* Ag2InGaSe4 [I-4]: r2SCAN + spin-orbit coupling (remark: The undoped crystal's own electrons and holes change the coefficient by 10 μV/K or more up to 10¹⁸ per cm³ at 600 K and up to 10¹⁹ at 900 K, and the second set's often at heavier doping and lower temperature too. Those values, of which some even have their sign reversed, hang on the gap, and on giving electrons and holes the same relaxation time. r2SCAN usually makes a gap too narrow. HSE06 gives these bands a gap of 1.15 eV) undoped Seebeck coefficient (a, 600 K) -400 μV/K, undoped Seebeck coefficient (a, 900 K) -271 μV/K, undoped Seebeck coefficient (c, 600 K) -384 μV/K, undoped Seebeck coefficient (c, 900 K) -268 μV/K